{"compound": "WCo2Ni", "space_group": "I4/mmm", "method": "DFT (PBEsol)", "unit cell volume [Å³]": 90.60, "number of atoms in the cell": 8, "volume per atom [Å³]": 11.33}
{"compound": "TiCrC", "space_group": "P3m1", "method": "MACE-MPA-0 (machine-learned potential)", "unit cell volume (3 atoms) [Å³]": 33.60}
{"compound": "CaPbTi2O6", "space_group": "Imm2", "method": "DFT (PBE)", "unit cell volume [Å³]": 244.8, "number of formula units Z": 2}
{"compound": "Ti3Pt4Si4", "space_group": "Immm", "method": "r2SCAN meta-GGA", "unit cell volume (22 atoms) [Å³]": 333.1}